crystal  space group  theory  result
tetragonal BaGa3Al4  No. 123  r2SCAN  mean net atomic charge of Ba from Bader analysis 1.17 e; mean net atomic charge of Ga from Bader analysis -1.49 e; mean net atomic charge of Al from Bader analysis 0.82 e
cubic BaRuGa3  No. 221  r2SCAN  mean net atomic charge of Ba from Bader analysis 1.10 e; mean net atomic charge of Ru from Bader analysis -1.04 e; mean net atomic charge of Ga from Bader analysis -0.02 e
hexagonal CeZnSn  No. 194  r2SCAN  mean net atomic charge of Ce from Bader analysis 1.42 e; mean net atomic charge of Zn from Bader analysis -0.36 e; mean net atomic charge of Sn from Bader analysis -1.06 e
tetragonal Mg5Pd2AuIn2  No. 127  r2SCAN  mean net atomic charge of Mg from Bader analysis 1.54 e; mean net atomic charge of Pd from Bader analysis -2.09 e; mean net atomic charge of Au from Bader analysis -2.50 e; mean net atomic charge of In from Bader analysis -0.50 e
tetragonal Hf2CoIr2CuGa2  No. 115  r2SCAN  mean net atomic charge of Hf from Bader analysis 1.69 e; mean net atomic charge of Co from Bader analysis -0.21 e; mean net atomic charge of Ir from Bader analysis -1.78 e; mean net atomic charge of Cu from Bader analysis -0.24 e; mean net atomic charge of Ga from Bader analysis 0.31 e
monoclinic ZnCrO3  No. 15  r2SCAN+U  mean net atomic charge of Zn from Bader analysis 1.36 e; mean net atomic charge of Cr from Bader analysis 2.07 e; mean net atomic charge of O from Bader analysis -1.14 e
hexagonal Cs3Cr2H9  No. 194  r2SCAN  mean net atomic charge of Cs from Bader analysis 0.82 e; mean net atomic charge of Cr from Bader analysis 1.24 e; mean net atomic charge of H from Bader analysis -0.55 e
triclinic C20H34N4O4S2  No. 2  r2SCAN+rVV10  mean net atomic charge of C from Bader analysis 0.31 e; mean net atomic charge of H from Bader analysis 0.11 e; mean net atomic charge of O from Bader analysis -1.27 e; mean net atomic charge of N from Bader analysis -1.33 e; mean net atomic charge of S from Bader analysis 0.21 e
monoclinic CsRbCdSn  No. 11  r2SCAN  mean net atomic charge of Cs from Bader analysis 0.67 e; mean net atomic charge of Rb from Bader analysis 0.71 e; mean net atomic charge of Cd from Bader analysis -0.29 e; mean net atomic charge of Sn from Bader analysis -1.08 e
hexagonal MgAu5  No. 189  r2SCAN  mean net atomic charge of Mg from Bader analysis 1.65 e; mean net atomic charge of Au from Bader analysis -0.33 e
hexagonal Ag3In  No. 194  r2SCAN  mean net atomic charge of Ag from Bader analysis -0.14 e; mean net atomic charge of In from Bader analysis 0.42 e
tetragonal SrAg2GaS4  No. 121  r2SCAN  mean net atomic charge of Ag from Bader analysis 0.46 e; mean net atomic charge of Sr from Bader analysis 1.58 e; mean net atomic charge of Ga from Bader analysis 1.30 e; mean net atomic charge of S from Bader analysis -0.95 e